Simulation summary

Formula & Symmetry & Functional & Computed E$_{onset}$ − E$_{g}$ [eV] & Energy at which direct absorption first reaches 10 per micrometre [eV] & α at 589 nm (direct transitions only) [per μm] & Theoretical maximum power conversion efficiency of a 0.5 μm thick solar cell from direct absorption [%] \\
\hline
Ba$_{3}$SrPtBi$_{2}$ & Immm & r²SCAN+rVV10 shifted to the HSE06 gap & 0.31 & 1.35 & 37 & 19.6 \\